Calculated properties

When Be2Al2O5 (C2221) is calculated with DFT (r2SCAN), the conventional cell volume (36 atoms) is 286.2 Å³. When Mo2 Se12 Ti3 W1 (P6̄2m, No. 189) is calculated with r²SCAN+rVV10, the conventional cell volume is 385.6 Å³ and the number of formula units Z is 1. When Nb2 O12 Y5 (C2/m, No. 12) is calculated with r²SCAN+rVV10, the conventional cell volume (38 atoms) is 506.5 Å³ and the volume per atom is 13.33 Å³. We ran DFT (PBE) on CaIrS2O (Cmcm) and found that its conventional cell volume (20 atoms) is 332.9 Å³. We ran PET-OMat-S (machine-learned potential) on Pb4 S1 Te3 (C2/m, No. 12) and found that its conventional cell volume is 531.1 Å³ and its number of formula units Z is 2. When beta-NiZn (Pm-3m) is calculated with DFT (PBE), the conventional cell volume (2 atoms) is 24.41 Å³. When Cu1 V3 Zn1 (P4/nmm, No. 129) is calculated with DFT (r2SCAN), the conventional cell volume (10 atoms) is 132.8 Å³. We ran PET-MAD-S 1.6+D3(BJ) (machine-learned potential) on O2 Po1 (Fm3̄m, No. 225) and found that its conventional cell volume (12 atoms) is 161.4 Å³. When C2 W1 Zr1 (P6̄m2, No. 187) is calculated with PET-OMat-S (machine-learned potential), the conventional cell volume is 47.41 Å³ and the number of formula units Z is 1. We ran DFT (r2SCAN) on Bi1 Ca1 F6 Tl1 (P3̄1c, No. 163) and found that its conventional cell volume is 363.6 Å³ and its number of atoms in the cell is 18. We ran DFT (PBEsol) on Br3 Cs1 Hg1 (P6₃/mmc, No. 194) and found that its conventional cell volume is 345.3 Å³ and its number of formula units Z is 2. We ran DFT (LDA) on Cu2 Ta1 Ti1 (P4/mmm, No. 123) and found that its conventional cell volume (Z = 1) is 55.31 Å³. When H2 Mo1 O4 (Cmc2₁, No. 36) is calculated with r²SCAN+D4, the conventional cell volume is 289.2 Å³ and the number of atoms in the cell is 28. We ran PET-OMat-S (machine-learned potential) on Ir1 Ni1 Si2 Ti2 (P2₁/m, No. 11) and found that its conventional cell volume is 167.5 Å³, its number of atoms in the cell is 12 and its volume per atom is 13.96 Å³. We ran DFT (r2SCAN) on S3 Ti1 (P2₁/m, No. 11) and found that its conventional cell volume is 154.2 Å³ and its number of formula units Z is 2. We ran DFT (r2SCAN) on Mo1 N5 Zr3 (P2/m, No. 10) and found that its conventional cell volume is 420.1 Å³ and its number of formula units Z is 4. When O13 Si3 Sr1 Y4 (P3̄, No. 147) is calculated with DFT (r2SCAN), the conventional cell volume (42 atoms) is 524.6 Å³. When Fe10 Tb1 V2 (Immm, No. 71) is calculated with DFT (PBE), the conventional cell volume is 335.7 Å³ and the number of formula units Z is 2. When F6 Na2 Zr1 (C2/c, No. 15) is calculated with DFT (r2SCAN), the conventional cell volume (36 atoms) is 464.0 Å³ and the volume per atom is 12.89 Å³. We ran DFT (r2SCAN) on TiRu3Os2Al4 (P4/mmm) and found that its conventional cell volume (10 atoms) is 136.0 Å³. When CsCuS (Cmcm) is calculated with rev-vdW-DF2, the conventional cell volume (Z = 4) is 373.3 Å³ and the volume per atom is 31.11 Å³. We ran hybrid DFT (HSE06) on Al1 As2 B1 Ga1 P1 (C2, No. 5) and found that its conventional cell volume is 448.6 Å³, its number of atoms in the cell is 24 and its volume per atom is 18.69 Å³. When Au1 Cu1 P2 Sr2 (P6̄m2, No. 187) is calculated with DFT (PBEsol), the conventional cell volume is 128.3 Å³, the number of atoms in the cell is 6 and the volume per atom is 21.39 Å³. When Be1 Ge2 N4 Zn1 (P4̄m2, No. 115) is calculated with r²SCANh, the conventional cell volume is 81.12 Å³ and the number of atoms in the cell is 8.